First-principles data

## monoclinic Ag5Br2F3 [C2/m]
r2SCAN results
energy above hull: 0.0 meV/atom
cohesive energy: 2.85 eV/atom
density: 6.86 g/cm³

## orthorhombic AmCu2Sr2TlO7 [Pmm2]
r2SCAN+U results
energy above hull: 34 meV/atom
density: 8.04 g/cm³
formation energy with spin-orbit coupling: -2.066 eV/atom

## hexagonal AlFeTb3S7 [P63]
r2SCAN results
remark: 4f levels left out
energy above hull: 13 meV/atom
density: 5.27 g/cm³
net moment without 4f moments: 0.00 μB per formula unit

## orthorhombic TmTl2F5 [Immm]
r2SCAN results
remark: 4f levels left out
energy above hull: 41 meV/atom
density: 7.04 g/cm³
formation energy with spin-orbit coupling: -3.150 eV/atom

## triclinic MnCuO3 [P-1]
r2SCAN+U results
energy above hull: 11 meV/atom
density: 5.71 g/cm³

## monoclinic HfTeSe4 [P2/m]
r2SCAN+rVV10 results
energy above hull: 31 meV/atom
cohesive energy: 4.09 eV/atom
density: 6.43 g/cm³
formation energy with spin-orbit coupling: -0.748 eV/atom

## cubic CuPF6 (cuprous hexafluorophosphate) [Fm-3m]
r2SCAN results
energy above hull: 106 meV/atom
cohesive energy: 3.90 eV/atom
density: 3.08 g/cm³

## tetragonal GaAuZn2Te4 [I-42m]
r2SCAN+rVV10 results
energy above hull: 32 meV/atom
cohesive energy: 2.90 eV/atom
density: 6.55 g/cm³
formation energy with spin-orbit coupling: -0.363 eV/atom

## rhombohedral Ag2TlNaCl6 [R3]
r2SCAN+rVV10 results
energy above hull: 8 meV/atom
cohesive energy: 2.84 eV/atom
density: 4.48 g/cm³
formation energy with spin-orbit coupling: -1.057 eV/atom

## monoclinic In2ScLi3O6 [C2/m]
r2SCAN results
energy above hull: 49 meV/atom
cohesive energy: 4.88 eV/atom
density: 5.09 g/cm³

## orthorhombic MnBeCa2O5 [Cmc21]
r2SCAN+U results
energy above hull: 66 meV/atom
density: 3.88 g/cm³

## tetragonal UCs2SeBr5 [I4mm]
r2SCAN+U results
energy above hull: 70 meV/atom
density: 4.73 g/cm³

## RbLiPuBr5 [C2/c]
r2SCAN+U results
energy above hull: 30 meV/atom
density: 4.12 g/cm³

## orthorhombic EuKF4 [Pnma]
r2SCAN results
energy above hull: 0.0 meV/atom
cohesive energy: 4.79 eV/atom
density: 5.10 g/cm³

## monoclinic VK2RbF6 [P21/c]
r2SCAN+U results
energy above hull: 23 meV/atom
density: 3.14 g/cm³

## trigonal VMgTeO6 [P-31c]
r2SCAN results
energy above hull: 81 meV/atom
cohesive energy: 4.88 eV/atom
density: 5.00 g/cm³
formation energy with spin-orbit coupling: -2.018 eV/atom

## trigonal Pu3TeCl7 [P3m1]
r2SCAN+rVV10 results
energy above hull: 133 meV/atom
cohesive energy: 4.29 eV/atom
density: 4.85 g/cm³
formation energy with spin-orbit coupling: -2.185 eV/atom

## tetragonal HgSr4F10 [I4/m]
r2SCAN results
energy above hull: 6 meV/atom
cohesive energy: 4.80 eV/atom
density: 5.20 g/cm³
formation energy with spin-orbit coupling: -3.705 eV/atom

## Na3CeY2Se6 [C2/m]
r2SCAN+rVV10 results
energy above hull: 4 meV/atom
cohesive energy: 4.70 eV/atom
density: 4.60 g/cm³

## triclinic Nd2CoS2O14Te2 [P-1]
r2SCAN+U results
remark: 4f levels left out
energy above hull: 0.0 meV/atom
density: 4.85 g/cm³
net moment without 4f moments: 3 μB per formula unit
formation energy with spin-orbit coupling: -2.115 eV/atom

## monoclinic K2SiS3 (potassium metathiosilicate) [C2/m]
r2SCAN+rVV10 results
energy above hull: 0.0 meV/atom
cohesive energy: 3.96 eV/atom
density: 2.11 g/cm³

## triclinic C17H9Cl2NO3Pb [P-1]
r2SCAN+rVV10 results
energy above hull: 242 meV/atom
cohesive energy: 5.43 eV/atom
density: 2.48 g/cm³
formation energy with spin-orbit coupling: -0.233 eV/atom

## orthorhombic RhY3Si3 [Pnma]
r2SCAN results
energy above hull: 12 meV/atom
cohesive energy: 5.53 eV/atom
density: 5.40 g/cm³

## orthorhombic HgKSbTe3 [Cmc21]
r2SCAN+rVV10 results
energy above hull: 0.0 meV/atom
cohesive energy: 2.46 eV/atom
density: 6.18 g/cm³
formation energy with spin-orbit coupling: -0.465 eV/atom